| compound | space group | theory | result |
|---|---|---|---|
| Cu2EuSi2 | I4/mmm, no. 139 | r2SCAN meta-GGA | mean Bader basin volume (Eu) 17.8 Å³; mean Bader basin volume (Cu) 14.3 Å³; mean Bader basin volume (Si) 17.8 Å³ |
| Ta2W3Mo2 | C2/m | r2SCAN meta-GGA | mean Bader basin volume (Ta) 14.7 Å³; mean Bader basin volume (W) 17.5 Å³; mean Bader basin volume (Mo) 16.1 Å³ |
| CuAuSb4 | P21/c | r2SCAN meta-GGA | mean Bader basin volume (Cu) 14.9 Å³; mean Bader basin volume (Au) 23.7 Å³; mean Bader basin volume (Sb) 26.1 Å³ |
| AgNiSr3 | C2/m, no. 12 | r2SCAN meta-GGA | mean Bader basin volume (Sr) 31.8 Å³; mean Bader basin volume (Ni) 32.7 Å³; mean Bader basin volume (Ag) 50.3 Å³ |